DFT results

VCr7 [Pm-3] was studied in r2SCAN+rVV10, where its unit cell volume (Z = 1) equals 92.92 Å³.
rhombohedral Mn₄Se₃S [R3m, no. 160] was studied in PBE, where its unit cell volume (hexagonal axes, 24 atoms) equals 583.4 Å³.
Within r²SCAN, Pb3SnTi2O9 [P4/mmm] is found to have a unit cell volume of 188.7 Å³ and a number of formula units Z of 1.
Within r²SCAN, orthorhombic Tl₂Sb [Pnma, no. 62] is found to have a unit cell volume of 384.5 Å³, a number of formula units Z of 4 and a volume per atom of 32.04 Å³.
NbSeSBr2 [C2/m] was studied in r2SCAN+D3(BJ), where its unit cell volume equals 494.5 Å³, its number of atoms in the cell equals 20 and its volume per atom equals 24.73 Å³.
Within SevenNet-0+D3(BJ) (machine-learned potential), tetragonal BeCdGeO₄ [I-4, no. 82] is found to have a unit cell volume (14 atoms) of 170.4 Å³.
Within r²SCAN, tetragonal LiMgZnF₆ [P4₂nm, no. 102] is found to have a unit cell volume (18 atoms) of 191.9 Å³ and a volume per atom of 10.66 Å³.
Within r2SCAN+rVV10, FrCdCmTe3 [Cmcm] is found to have a unit cell volume (24 atoms) of 925.2 Å³.
Within PBEsol, cubic iron platinum [Pm-3m, no. 221] (remark: not the ground state) is found to have a unit cell volume of 27.31 Å³ and a number of formula units Z of 1.
monoclinic TaNbSb₂ [Pc, no. 7] was studied in SevenNet-0+D3(BJ) (machine-learned potential), where its unit cell volume (8 atoms) equals 163.1 Å³ and its volume per atom equals 20.39 Å³.
Within r²SCAN, triclinic Li₃Y₇Ge₂S₈ [P-1, no. 2] is found to have a unit cell volume (20 atoms) of 439.0 Å³.
orthorhombic gallium sesquisulfide [Imm2, no. 44] was studied in SCAN+rVV10, where its unit cell volume (Z = 2) equals 213.1 Å³.
Within LDA, cubic lithium fluoride [Fm-3m, no. 225] is found to have a unit cell volume (8 atoms) of 61.89 Å³.
Within rVV10, trigonal ZrSnPtS₆ [P3m1, no. 156] is found to have a unit cell volume of 197.1 Å³ and a number of formula units Z of 1.
orthorhombic Ni₃Fe [Pmmn, no. 59] was studied in SevenNet-0 (machine-learned potential), where its unit cell volume (8 atoms) equals 87.78 Å³ and its volume per atom equals 10.97 Å³.
orthorhombic Hg₅SSe₃Te [Imm2, no. 44] was studied in PBE, where its unit cell volume equals 621.0 Å³, its number of formula units Z equals 2 and its volume per atom equals 31.05 Å³.